DFT results

formula; symmetry; functional; bulk modulus B [GPa]
Y4Rh3; R-3m; PBEsol; 94
Cs2Ag2TiS4; P4_2/mcm; r²SCAN; 26
V2CoAl; I4/mmm; r²SCAN; 181
AgMgIn2Te4; Fmm2; r2SCAN+rVV10; 33
Ba(OH)Cl·2H2O; P4/nmm; r2SCAN+rVV10; 31
Nd2Mo4O15; P-1; r²SCAN; 50
chalcopyrite ZnGeAs2; -; vdW-DF3-opt2; 62
BaSnP2S6; P2_1; r²SCAN; 23
Mg4In7Al; P-3m1; r²SCAN; 46
Mn2RhSi; I-4m2; r²SCAN; 147
Nd4N2Se3; C2/c; r²SCAN; 71
MgIr2O6; P4_2/mnm; r²SCAN; 227
Sc2S2Se; R-3m; rev-vdW-DF2; 37
La6Al2CO; Fm-3m; r²SCAN; 65
C14H9ClN2O2S; P-1; r2SCAN+rVV10; 13
Ag2ZnSnTe4; I-4; r2SCAN+rVV10; 47